Calculated properties

We ran r²SCAN+rVV10 on orthorhombic La6SbP4 in Cmcm and found that its energy above the convex hull is 0.0 meV/atom, its cohesive energy is 5.49 eV/atom, its crystal density is 5.45 g/cc and its DFT+SOC formation energy is -1.643 eV/atom.